{"formula": "FeIrCu2", "sg": "P4mm", "xc": "r²SCAN", "remark": "not the ground state", "min. optical phonon freq. at Γ (imag. as negative) [cm⁻¹]": 110.8}
{"formula": "LaPtI", "sg": "P-3m1, trigonal", "xc": "HSE06+D3", "min. optical phonon freq. at Γ (imag. as negative) [cm⁻¹]": 43.08}
{"formula": "chalcopyrite MgGeP2", "case": "+2% (100) biaxial strain, out-of-plane dimension fixed", "xc": "HSE06", "min. optical phonon freq. at Γ (imag. as negative) [cm⁻¹]": 119.7}
{"formula": "Si3C2", "sg": "Cm, monoclinic", "case": "-1.6% (001) biaxial strain", "xc": "r²SCAN", "min. optical phonon freq. at Γ (imag. as negative) [cm⁻¹]": 164.7}
{"formula": "MnAg2AuS4", "sg": "I-42m, tetragonal", "xc": "MACE-MPA-0 (machine-learned potential)", "remark": "doubtful: it relaxed to a cell whose proportions differ from the given one's by over 8%", "min. optical phonon freq. at Γ (imag. as negative) [cm⁻¹]": 16.95}
{"formula": "ordered In0.5Al0.5N", "sg": "R3m, rhombohedral", "xc": "PET-MAD-S 1.6 (machine-learned potential)", "min. optical phonon freq. at Γ (imag. as negative) [cm⁻¹]": 67.05}
{"formula": "ordered NaBr0.5I0.5", "sg": "R-3m, rhombohedral", "xc": "BEEF-vdW", "min. optical phonon freq. at Γ (imag. as negative) [cm⁻¹]": 58.61}
{"formula": "Al4Te3SeAt4", "sg": "P1, triclinic", "xc": "rVV10", "min. optical phonon freq. at Γ (imag. as negative) [cm⁻¹]": 22.71}